First-principles data

Formula; Space group; Functional; Remark; Result
Ti15MnC8; R3m; PBEsol; the magnetic order is undecided; "maximum on-site magnetic moment 1.30 Bohr magnetons; J_s 0.07 T; magnitude of the spin polarization at the Fermi level 38 %; magnetic energy difference ΔE = E_other − E_FM (lowest-energy other order) 0.0 meV per magnetic atom"
LaO6RuSrZn; Pc; r²SCAN; -; "maximum on-site magnetic moment 1.56 Bohr magnetons; J_s 0.00 T; magnetic energy difference ΔE = E_other − E_FM (lowest-energy other order) -15 meV per magnetic atom"
O8TcTi3; C222; r²SCAN; -; "maximum on-site magnetic moment 1.63 Bohr magnetons; J_s 0.00 T; magnetic energy difference ΔE = E_other − E_FM (lowest-energy other order) -32 meV per magnetic atom"
CoF6Ra; R-3m; r2SCAN+U; -; "maximum on-site magnetic moment 0.90 Bohr magnetons; J_s 0.00 T; magnetic energy difference ΔE = E_other − E_FM (lowest-energy other order) -1 meV per magnetic atom"